DFT results

MnMo2O8 in P-1 by r²SCAN+U+rVV10 => phonon free energy at 50 K 78 meV/atom, phonon free energy at 100 K 77 meV/atom, phonon free energy at 200 K 69 meV/atom, phonon free energy at 298 K 55 meV/atom, phonon free energy at 600 K -24 meV/atom, phonon free energy at 1000 K -181 meV/atom
K3Ho(PO4)2 in P21/m by r²SCAN => phonon free energy at 50 K 76 meV/atom, phonon free energy at 100 K 74 meV/atom, phonon free energy at 200 K 63 meV/atom, phonon free energy at 298 K 44 meV/atom, phonon free energy at 600 K -47 meV/atom, phonon free energy at 1000 K -220 meV/atom